{"formula": "CsAu", "sg": "Fm-3m", "case": "temperature: 600, bands: hse06, carriers: electrons, doping: 19", "xc": "AMSET without the carriers' screening of phonons (r2SCAN's bands fitted to HSE06's, with spin-orbit coupling)", "electron mobility at 600 K (AMSET) [cm² V⁻¹ s⁻¹]": 15, "electron mobility μ_e at 600 K along the second-highest-mobility axis (AMSET) [cm² V⁻¹ s⁻¹]": 15, "Fröhlich scattering fraction for electrons in the impurity-free crystal at 600 K [%]": 98, "polar optical phonon scattering rate of electrons in the pure crystal at 600 K [per ps]": 334.6, "electron mobility at n = 10¹⁹ cm⁻³ and 600 K (AMSET) [cm² V⁻¹ s⁻¹]": 13, "electrical conductivity at an electron concentration of 10¹⁹ cm⁻³ and 600 K (AMSET) [S/cm]": 21}
{"formula": "monoclinic TlHfH2Cl8", "sg": "C2/m", "xc": "r2SCAN+rVV10", "main component V_zz of the EFG tensor at Tl [×10²¹ V/m²]": 13.5, "Tl quadrupolar asymmetry parameter η_Q": 0.81, "main component V_zz of the EFG tensor at Hf [×10²¹ V/m²]": -12.6, "Hf quadrupolar asymmetry parameter η_Q": 0.15, "magnitude of the Hf quadrupole coupling constant [MHz]": 1024, "highest nuclear quadrupole resonance frequency of hafnium [MHz]": 219}
{"formula": "monoclinic CaCdI4", "sg": "C2/m", "xc": "r2SCANh", "calculated max. energy gap near E_F [eV]": 3.430, "calculated HOMO-LUMO energy gap ΔE_HL [eV]": 3.430}
{"formula": "trigonal Pd2CuIn", "sg": "P3m1", "case": "Li_Pd (next to 3 In and 9 Pd), 25% Li doping", "xc": "LDA", "DOS near E_F (about ±0.4 eV) [states/eV per atom]": 0.467}
{"formula": "TbErBr3", "sg": "Pbam", "xc": "r2SCAN+rVV10", "remark": "4f moments left out", "magnetization M [μB per atom]": 0.00}
{"formula": "tetragonal Pt2CoIn", "sg": "P4/mmm", "xc": "PET-OMat-S (machine-learned potential)", "frequency of the lowest Γ-point optical mode (negative values denote imaginary frequencies) [cm-1]": 80.06}
{"formula": "rhombohedral MgMnIn4Se8", "sg": "R3m", "case": "Bi_Se (next to 3 In and 1 Mg), on 1 of 16 sublattice sites", "xc": "r2SCAN", "remark": "not the ground state", "DOS near E_F (about ±0.4 eV) [states/eV per atom]": 0.173, "spin polarization near the Fermi level [%]": 45.50, "total spin magnetic moment of the cell [μ_B]": 9.115, "maximum spin magnetic moment on a single atom [μ_B]": 4.525}
{"formula": "orthorhombic Sc6CoGa5", "sg": "Cmmm", "xc": "r2SCAN", "main component V_zz of the EFG tensor at Co [×10²¹ V/m²]": -0.32, "Co quadrupolar asymmetry parameter η_Q": 0.13, "magnitude of the Co quadrupole coupling constant [MHz]": 3.27, "highest nuclear quadrupole resonance frequency of cobalt [MHz]": 0.700}
{"formula": "C14H10Ag2N2O9", "sg": "C2/c", "xc": "r2SCAN+rVV10", "N 2p electron count per atom (filled states)": 1.8, "centroid of the occupied N 2p PDOS (E_VBM = 0) [eV]": -7.78, "H 1s electron count per atom (filled states)": 0.6, "centroid of the occupied H 1s PDOS (E_VBM = 0) [eV]": -6.00}
{"formula": "hexagonal Ni3Ga2As", "sg": "P-6m2", "xc": "r2SCAN", "G-modulus [GPa]": 64, "E-modulus [GPa]": 167}
{"formula": "CsGaSe2-mC64", "xc": "r2SCAN+rVV10", "centroid of the occupied Se 4p PDOS (E_VBM = 0) [eV]": -1.56}
{"formula": "hexagonal Ta5N6", "sg": "P6_3/mcm", "xc": "r2SCAN", "highest lattice vibrational frequency [cm-1]": 684, "phonon band centre [cm-1]": 378, "Debye characteristic temperature from the first moment of the phonon spectrum [K]": 725, "largest gap in the vibrational density of states (VDOS) [cm-1]": 203, "vibrational energy at 0 K [meV/atom]": 70.3, "gravimetric heat capacity at constant volume (298 K) [J/(g K)]": 0.204}